| Compound | Symmetry | Case | Method | Remark | Result | expt. |
|---|---|---|---|---|---|---|
| Sr3FeO5 | Immm | - | r2SCAN+U | the magnetic order is undecided | largest atomic moment 3.47 μB; magnetisation 0.36 T; size of the spin polarisation at Fermi level 100 %; lead of parallel spins over the best other order 4 meV per magnetic atom | - |
| tetragonal Hf2Ir | I4/mcm, no. 140 | - | PBE | - | calculated band gap 0.00 eV | - |
| LuAsOBr | P-3m1 | - | r2SCAN | - | density 6.33 g/cm³; energy above competing phases 9 meV/atom; cohesive energy 5.20 eV/atom | - |
| monoclinic Na3Mo2Br9 | Cm, no. 8 | - | r2SCAN+rVV10 | - | largest atomic moment 1.85 μB; magnetisation 0.00 T | - |
| CsIr2As2 | I4/mmm | - | r2SCAN+rVV10 | - | share of sunlight that a flat surface absorbs 64 %; ratio of the second-greatest to the greatest of the three principal plasma energies 1; mean absorption of a small sphere in water from 400 to 700 nm 12.0 μm² per μm³ | - |
| rock-salt magnesium selenide | - | at 4.5 GPa | MACE-MPA-0+D3(BJ) (machine-learned potential) | - | volume 18.8 Å³ per atom | - |
| trigonal HfZr2N3 | P-3m1, no. 164 | - | WC | doubtful: it includes the strain energy of another functional's geometry | energy of formation -2.17 eV per atom | - |
| orthorhombic NbNS | Pmmn, no. 59 | - | evGW0 | - | calculated band gap 1.09 eV | - |
| tetragonal Th2Au3N2 | I4/mmm, no. 139 | - | r2SCAN | - | volume 20.4 Å³ per atom | - |
| cubic LiHfPd2 | Fm-3m, no. 225 | - | r2SCAN | - | net moment 0.00 μB per atom | - |
| monoclinic TlBO2 (thallium metaborate) | P21, no. 4 | - | r2SCAN+rVV10 | without LO-TO splitting | top optical phonon 1416 cm⁻¹ | - |
| hexagonal CaZn5 | P6/mmm, no. 191 | - | PET-OMAD-S (machine-learned potential) | - | shear modulus (Hill average) 40.22 GPa; Young's modulus (Hill average) 101.3 GPa; elastic constant C11 111.3 GPa; elastic constant C12 44.03 GPa; elastic constant C13 44.18 GPa; elastic constant C33 148.8 GPa | - |
| rhombohedral CrTh2TiN6 | R3, no. 146 | - | HSE06 | - | calculated band gap 1.65 eV | - |
| AlB2N2P | P3m1 | -0.75% biaxial strain in the (0001) plane | r2SCAN | - | lattice constant a 2.965 Å; lattice constant c 7.438 Å; density 3.155 g/cm³; mean distance to the nearest neighbour 1.652 Å; shortest distance from N to its first shell of neighbours 1.525 Å; longest distance from N to its first shell of neighbours 1.572 Å | - |
| Tl4GeO4 | I-4 | - | r2SCAN | - | density 7.85 g/cm³; energy above competing phases 45 meV/atom; cohesive energy 3.71 eV/atom | - |
| triclinic Sb3AsO6 | P-1, no. 2 | - | r2SCAN | - | energy of formation -1.36 eV per atom | - |
| monoclinic CdTa2O6 (cadmium metatantalate) | Cc, no. 9 | - | r2SCAN | - | density 8.23 g/cm³; cohesive energy 6.50 eV/atom | - |
| β-silicon nitride | - | neutral point defect N_i, 28-atom cell | HSE06 | - | calculated widest gap near the Fermi level 2.771 eV; calculated gap between filled and empty levels 2.363 eV; net spin moment of the cell 1 μB; largest spin moment on one atom 0.532 μB | undoped Si3N4 (amorphous): band gap 5.0 eV (approximate value) |
| rhombohedral LaTh2O4N | R3m, no. 160 | - | HSE06 | - | calculated band gap 4.18 eV | - |
| Sb2Se2Te | - | free-standing 2D crystal | GLLB-SC | - | hole mass (harmonic mean over directions) 0.472 m_e | - |
| InTe (indium monotelluride) | - | free-standing 2D crystal, two layers, parallel, Te over Te | LDA (VWN) | doubtful: it includes the strain energy of another functional's geometry | binding energy of the two layers 0.072 J/m² | - |
| monoclinic ZnS2O4 | C2/c, no. 15 | - | r2SCAN+rVV10 | - | density 3.58 g/cm³; energy above competing phases 162 meV/atom; cohesive energy 3.97 eV/atom | - |
| monoclinic Ba2Mn3RuAs4 | C2/m, no. 12 | - | r2SCAN | - | density 6.18 g/cm³; energy above competing phases 96 meV/atom; cohesive energy 4.00 eV/atom; states at Fermi level 0.24 per eV per atom | - |
| cubic Be2C (beryllium carbide) | Fm-3m, no. 225 | - | PET-OMAD-S (machine-learned potential) | - | longitudinal speed of sound in a polycrystal 13.95 km/s; transverse speed of sound in a polycrystal 9.336 km/s; elastic Debye temperature 1612 K | - |